Calculations on Cs₂O₂Br [C2/m] with r2SCAN+rVV10 yield an electric field gradient (EFG) Vzz at cesium nuclei of -2.98 ×10²¹ V/m², an electric field gradient asymmetry η at the cesium nucleus of 0.36, a magnitude of the Cs quadrupole coupling constant of 0.247 MHz, a highest ν_NQR(Cs) of 0.052 MHz, an electric field gradient (EFG) Vzz at bromine nuclei of 0.52 ×10²¹ V/m² and an electric field gradient asymmetry η at the bromine nucleus of 0.28.